When the (100) facet of Zn8Si18O41(BO3)2 (C2, monoclinic) is calculated with r2SCAN, the surface energy is 0.96 J/m2.

When the (100) facet of YGaH2 (Cmcm, orthorhombic) is calculated with r²SCAN+rVV10, the surface energy is 1.07 J/m2.

When the (10-1) facet of CeErS3 (P21/m, monoclinic) (outermost layer S (out of CeS), subsurface S, Er, Ce (out of CeS) and ErS2) is calculated with r2SCAN, the surface energy is 0.88 J/m2.

When the (100) surface of Ca2RuO4 (P21/c) (ending in O over Ca) is calculated with r2SCAN, the surface energy is 0.93 J/m2.

We ran r2SCAN on the (211) facet of chalcopyrite ZnGeAs2 and found that its surface energy is 0.77 J/m2.

We ran r2SCAN on the (001) facet of Cs6Pb5InBr18 (P-1, triclinic) and found that its surface energy is 0.15 J/m2.

When the (01-18) facet of Sr3(AsO4)2 (R-3m, rhombohedral) is calculated with r²SCAN+rVV10, the surface energy is 0.96 J/m2.

When the (100) surface of Mn4RhCo3 (I4/mmm) (6.1 Å film) is calculated with r²SCAN+rVV10, the surface energy is 2.57 J/m2.

When the (010) surface of AgCd2GaS4 (Cm) is calculated with r2SCAN, the surface energy is 0.33 J/m2.

Experiment gives V (bcc, Im-3m) a mean surface energy of 2.5 J/m². When the (0001) facet of V (Im-3m, cubic) (10.6-Å-thick slab) is calculated with HSE06 (remark: doubtful: it includes the strain energy of another functional's geometry), the surface energy is 2.82 J/m2.

We ran r²SCAN+rVV10 on the (100) surface of LiVO2(OH)2 (C2/c) and found that its surface energy is 0.44 J/m2.

We ran r2SCAN on the (331) facet of spinel MnRh2O4 and found that its surface energy is 1.64 J/m2.

When the (001) facet of Mo5GeB2 (I4/mcm, tetragonal) is calculated with r2SCAN, the surface energy is 2.41 J/m2.

When the (01-1) surface of Fe5(PO4)4 (P-1) (ending in FeO over O) is calculated with r²SCAN+U, the surface energy is 0.80 J/m2.

We ran r2SCAN on the (110) facet of Al2IrO6 (P42/mnm, tetragonal) and found that its surface energy is 1.00 J/m2.

When the (001) facet of MgNi4Th6N11 (Immm, orthorhombic) is calculated with r²SCAN+rVV10 (remark: perhaps lowered by a distortion), the surface energy is 1.57 J/m2.